Computed values

Q: What does r²SCAN with spin–orbit coupling give for holes in LaYO2Se (P21/m)?
A: The thermopower at 600 K for a doping level of 1e+18 cm⁻³ is 630 uV/K, the thermopower at 600 K for a doping level of 1e+19 cm⁻³ is 432 uV/K, the thermopower at 600 K for a doping level of 1e+20 cm⁻³ is 240 uV/K and the thermopower at 600 K for a doping level of 1e+21 cm⁻³ is 81 uV/K.

Task: estimate the r2SCAN meta-GGA result for Pd8GaSe2 (#2).
Answer: average volume per atom 16 Å^3/atom

Task: estimate the r²SCAN with HSE06 band edges result for an interstitial Cu atom in rhombohedral aluminium fluoride (in the growth environment that most promotes this defect).
Answer: formation energy with the Fermi level at midgap 2.31 eV

Task: estimate the r2SCAN meta-GGA result for SrRuIrSi2 (#119) (remark: metallic, and in good metals electrons carry most of the heat).
Answer: electronic thermal conductivity κe at 300 K estimated using the Wiedemann-Franz law 34 W/(m K), Pugh ratio (K/G) 1.25, P-wave velocity VP 5.04 km s⁻¹, transverse wave speed cT 3.14 km s⁻¹, average speed of sound 3.46 km s⁻¹, θD 393 K and minimum lattice thermal conductivity κ_min 0.91 W/(m K)

Task: estimate the DFT (PBEsol) result for HgInAt4 (#82).
Answer: electronic density of states near the Fermi level (within about 0.2 eV) 0.397 states/eV per atom

Q: What does PBEsol+SOC give for alpha-oxygen (O) (external pressure of 1.5 GPa)?
A: The net magnetization is 1.0 μB/atom.

Q: What does r2SCAN meta-GGA give for Y4ZnGa3 (#44)?
A: The average volume per atom is 24 Å^3/atom.

Task: estimate the r2SCAN meta-GGA result for YSc2Al2 (#127).
Answer: compression modulus 62 GPa